DFT results

## Cu2WSe4 (I-42m), holes
HSE06 + SOC results
Seebeck coefficient at 600 K and a carrier concentration of 1e+18 cm⁻³: 660 μV/K
Seebeck coefficient at 600 K and a carrier concentration of 1e+19 cm⁻³: 462 μV/K
Seebeck coefficient at 600 K and a carrier concentration of 1e+20 cm⁻³: 272 μV/K
Seebeck coefficient at 600 K and a carrier concentration of 1e+21 cm⁻³: 116 μV/K

## Be2GeSiN4 (C2221)
HSE results
theoretical direct gap Eg^dir: 5.86 eV
theoretical band gap including spin-orbit coupling: 5.86 eV

## EuCaPBr (R3m)
r2SCAN+rVV10 results
reflectance at a wavelength of 450 nm: 24 %
reflectance at a wavelength of 550 nm: 22 %
reflectance at a wavelength of 633 nm: 21 %
reflectance at a wavelength of 650 nm: 20 %

## V2Ta2SrO11 (Cm)
r²SCAN results
conduction-band density-of-states effective mass: 1.5 m_e
NC (300 K): 4.5e+19 cm^-3
energy separation to the next conduction band: 0.03 eV
effective mass of holes: 3.2 m_e
hole density-of-states effective mass: 4.5 m_e
valence-band effective DOS at 300 K: 2.4e+20 cm^-3

## Ni4HfSc2Si4 (Immm)
r²SCAN results
Re εr at 633 nm wavelength: 4.7
ε″(633 nm): 19

## In2AsP (P-4m2)
r2SCAN+rVV10 results
remark: without LO-TO splitting
highest-frequency Γ mode without LO–TO splitting: 302 1/cm

## AuRbCsH3 (P63/mmc)
r²SCAN results
H 1s orbital occupancy per atom: 1.5
VBM-referenced center of mass of the occupied H 1s partial DOS: -2.76 eV

## GaFe3B (C2/m)
r²SCAN results
worst-axis ρ0λ: 29.7 ×10⁻¹⁶ Ω m²

## ZnSr2AsP (Cmc21)
r2SCAN+rVV10 results
Zn 3d orbital occupancy per atom: 10
VBM-referenced center of mass of the occupied Zn 3d partial DOS: -7.01 eV
As 4s orbital occupancy per atom: 1.8
VBM-referenced center of mass of the occupied As 4s partial DOS: -10.23 eV
As 4p orbital occupancy per atom: 4.8
VBM-referenced center of mass of the occupied As 4p partial DOS: -1.82 eV

## LaMnFeGe2 (I-4m2)
r²SCAN results
shear modulus: 59.0 GPa
Young's modulus E: 144 GPa
Poisson ratio: 0.22
density ρ: 6.93 g/cm³
K: 86.0 GPa
universal elastic anisotropy index: 0.25

## Sn2In2S5 (C2/m)
r2SCAN+rVV10 results
enthalpy of formation: -0.51 eV atom⁻¹

## AuZrCl6 (P-1)
HSE06+D3(BJ) results
near-Fermi-level density of states (DOS, window half-width ≈ 0.2 eV): 0.517 states/eV per atom